DFT results

crystal  symmetry  theory  result
AgScInAl  Pmmm  PET-MAD-S 1.6 (machine-learned potential)  cell volume V (Z = 1) 77.44 Å³
BaCuO6I  P312  PBEsol  cell volume V (Z = 1) 132.7 Å³
SrMgAg2AlIn  C2/m  PET-MAD-S 1.6 (machine-learned potential)  cell volume V 563.8 Å³; number of atoms in the cell 24
KBa3SiS3  Pban  r²SCAN  cell volume V (64 atoms) 2090 Å³; volume per atom 32.65 Å³
Zr2Rh  C2/m  r²SCAN  cell volume V (Z = 12) 713.2 Å³
ordered Ga0.5Al1.5Te3  P21  r²SCAN+rVV10  cell volume V 663.6 Å³; number of atoms in the cell 20
MnFe3GeAs3  Pm  r²SCAN  cell volume V (8 atoms) 115.6 Å³
cubic BaSnO3  Pm-3m  WC  cell volume V 71.65 Å³; number of formula units Z 1; volume per atom 14.33 Å³
B2 YZn  Pm-3m  LAK  cell volume V (Z = 1) 47.72 Å³; volume per atom 23.86 Å³
ZrTiAs  I4/mmm  r²SCAN+D3(BJ)-ATM  cell volume V 210.0 Å³; number of formula units Z 4
beta-SrCN2  R-3m  PET-OMAD-S (machine-learned potential)  cell volume V (hexagonal axes, 12 atoms) 202.1 Å³; volume per atom 16.84 Å³
HfScTi2P2  P4mm  HSE06  cell volume V 96.80 Å³; number of atoms in the cell 6
C  Fd-3m  PET-OMAD-S (machine-learned potential)  cell volume V 44.91 Å³; number of atoms in the cell 8; volume per atom 5.613 Å³
Bi2Sb2Se3STe2  Pm  PET-MAD-S 1.6+D3(BJ) (machine-learned potential)  cell volume V 292.2 Å³; number of formula units Z 1; volume per atom 29.22 Å³
Tl3AsSe2S  Cm  PBEsol  cell volume V 376.2 Å³; number of atoms in the cell 14
Gd15Cu16VO48  R3  HSE06  cell volume V (hexagonal axes, Z = 3) 2630 Å³